Simulation summary

1. ordered Mg0.5Cd0.25Zn0.25Se (Amm2): DFT (PBEsol) lowest ω_opt(Γ) (< 0 if imaginary) 36.41 cm⁻¹, one-third of the trace of the high-frequency dielectric tensor 5.997, direction-averaged n(0) 2.449
2. LaMg4 (Immm): DFT (r2SCAN) bare intraband plasma frequency ħω_p 4.26 eV, lowest of the three principal unscreened plasma energies 3.47 eV, energy of the lowest-lying plasmon 11.05 eV, plasmonic figure of merit −ε′/ε″ at 633 nm 1.0, solar-weighted absorptance of an optically thick sample 27 %, luminous transmittance of a 10 nm thick film 24 %
3. ZnZr2F11 (C2/c): DFT (r2SCAN) (remark: has imaginary modes) phonon ω_min (imaginary modes negative) -28 cm⁻¹, phonon cut-off frequency ν_max 637 cm⁻¹, maximum longitudinal phonon frequency at the Gamma point 628 cm⁻¹
4. BiNF3 (C2/c): hybrid DFT (HSE06) calculated band gap Eg 6.57 eV
5. Ba3Pd2ThO9 (P-3m1): DFT (r2SCAN) calculated minimum vertical band gap in the presence of SOC 0.59 eV
6. Sr3MgSe4 (P4/mmm): DFT (PBEsol) formation enthalpy -1.79 eV per atom
7. Sr2Ir2AlSi (P4mm), (001)-plane biaxial strain: -1.5%: DFT (r2SCAN) lowest ω_opt(Γ) (< 0 if imaginary) 102.9 cm⁻¹
8. Ca3HgBr8 (R-3m): r2SCAN+rVV10 average QTAIM atomic volume of Ca 13.6 Å³, average QTAIM atomic volume of Hg 21.3 Å³, average QTAIM atomic volume of Br 39.0 Å³
9. Sr3CaI2Br6 (C2/m): r2SCAN+rVV10 ΔE_hull 70 meV atom⁻¹, cohesive energy (E_coh) 3.87 eV per atom, D_calc 3.73 g/cc, ΔHf (incl. SOC) -2.210 eV per atom
10. MnFePdGa (F-43m): MACE-MPA-0 (machine-learned potential) lowest ω_opt(Γ) (< 0 if imaginary) 151.3 cm⁻¹
11. Y6CrSi2S14 (P1), 600 K: DFT (r2SCAN) third-order force as a percentage of the second-order force for classical thermal displacements 23, four-phonon share of heat-carrying phonon scattering in per cent 10, percentage of lattice thermal conductivity from wave-like tunnelling 36
12. Ni12CuGe3 (P4/mmm): DFT (r2SCAN) second-order elastic constant C11 292 GPa, second-order elastic constant C12 168 GPa, second-order elastic constant C13 171 GPa, second-order elastic constant C33 287 GPa, second-order elastic constant C44 120 GPa, second-order elastic constant C66 118 GPa
13. BaS2O7 (P-1), V(Ba) center, 1h site at (0.5, 0.5, 0.5): r2SCAN with HSE06 band edges (remark: further charges may be stable; From another starting structure this defect rearranged the whole cell, so a lower form exists, its energies are upper limits, and its levels may be wrong) ε(-2/-1) − Ev 3.17 eV, Ec − ε(-2/-1) 3.85 eV
14. TaVB2 (Amm2): DFT (r2SCAN) N(EF) 0.25 per eV per atom
15. C15H16N2O4S (P-1): r2SCAN+rVV10 average volume per atom 9.6 Å3/atom
16. K2Ag2TiTe4 (C222): hybrid DFT (HSE06) calculated minimum vertical gap between the valence and conduction bands 1.61 eV, calculated electronic band gap Eg with SOC included 1.38 eV, calculated minimum vertical band gap in the presence of SOC 1.60 eV